First-principles data

BaAg₂SnTe₄ in I222
functional: r²SCAN
unit cell volume (16 atoms): 556.3 Å³
volume per atom: 34.77 Å³

Pb₂CdSnTe₄ in R3m
functional: r²SCAN
unit cell volume (hexagonal axes, Z = 3): 780.0 Å³

AlNbO₄ in Cmmm
functional: DFT-LDA
conventional cell volume (Z = 2): 121.0 Å³

MgPbZn₂Se₄ in I-42m
functional: HSE
volume of the unit cell: 441.1 Å³
number of formula units Z: 2
volume per atom: 27.57 Å³

W₂IrCo in P4/mmm
functional: PET-OMat-S (machine-learned potential)
unit-cell volume: 56.93 Å³
number of formula units Z: 1

NaZnSO4F in C2/c
functional: HSE
unit cell volume (Z = 4): 378.9 Å³

BaPbZr₂O₆ in P4/mmm
functional: GGA-PBE
conventional cell volume: 149.4 Å³
number of formula units Z: 1

Pd₆BBi₂ in Fm-3m
functional: LAK
unit-cell volume (Z = 4): 649.9 Å³

Ca₂RuPt₃ in R-3m
functional: r²SCAN
conventional cell volume (hexagonal axes, Z = 3): 330.0 Å³
volume per atom: 18.33 Å³

Cd5S2Se2Te in R3m
functional: DFT-LDA
conventional cell volume (hexagonal axes, 30 atoms): 655.0 Å³

YSc2Pd3 in P4/mmm
functional: GGA-PBEsol
volume of the conventional unit cell: 111.1 Å³
number of formula units Z: 1

Mg₅VO₆ in C2/m
functional: r2SCAN+U
unit cell volume (Z = 2): 227.0 Å³